First-principles data

cubic In₃AlP₄ (P4̄3m); r2SCAN+SOC; valence-band Δ_SO: 0.095 eV; magnitude of the valence-band spin splitting: 0.00 meV; CB spin splitting: 0.00 meV
cubic CsFe(CN)₃ (Fm3̄m); r2SCAN+SOC; valence-band Δ_SO: 0.076 eV; magnitude of the valence-band spin splitting: 0.00 meV; VB spin-splitting coefficient α: 0.00 eV Å; CB spin splitting: 0.00 meV; linear spin-splitting coefficient of the conduction band: 0.00 eV Å